Y2CoNi4Ge3 (yttrium cobalt nickel germanide) [No. 115]
functional: optB88-vdW
density of states within about 0.2 eV of the Fermi level: 0.863 states/eV per atom
spin polarisation near the Fermi level: -25.25 %
largest spin moment on one atom: 1.432 μB

Gd3Si5 on InAlAs2(110)
functional: r²SCAN
interface energy: -0.16 J/m²